crystal, space group, method, result
AgAu5In2, I4/mmm, r2SCAN+SOC, unit cell volume 292.2 Å³; number of formula units Z 2
NiAu5, C2/m, DFT-PBEsol, unit cell volume (12 atoms) 191.4 Å³
Ti2Ta7O9, P4/mmm, DFT-PBE, unit cell volume 222.7 Å³; number of formula units Z 1; volume per atom 12.37 Å³
Zr4CoPt, I422, DFT (r2SCAN), unit cell volume 233.3 Å³; number of atoms in the cell 12
LiMoO2, R-3m, r2SCAN+U, unit cell volume (hexagonal axes) 121.6 Å³; number of atoms in the cell 12
HfNb2TaC4, P2/m, DFT (LDA), unit cell volume (Z = 1) 88.21 Å³
manganomanganic oxide, R-3m, r2SCAN+U, "unit cell volume (hexagonal axes, 21 atoms) 241.5 Å³"
Zr2WCrMo2, C2/m, PET-OMat-S (machine-learned potential), unit cell volume (12 atoms) 212.0 Å³
AlB3N3As, Pmm2, PBE+D3(BJ), unit cell volume 93.36 Å³; number of formula units Z 1
Cu2GaAlTe4, I-4, DFT (r2SCAN), unit cell volume 437.9 Å³; number of atoms in the cell 16
YRuRhAs2, I-4m2, hybrid DFT (HSE06), unit cell volume 170.5 Å³; number of formula units Z 2
Pb2CoTeO6, C2/m, DFT (r2SCAN), unit cell volume 257.4 Å³; number of formula units Z 2